[PET-OMat-S+D3(BJ) (machine-learned potential)] In3AlBi4 (P-43m): volume = 37 Å³ per atom
[r²SCAN's bands fitted to HSE06's (with spin-orbit coupling)] Ga2SiTe (I-42d): band gap of the bands used, in HSE06 with spin-orbit coupling = 1.28 eV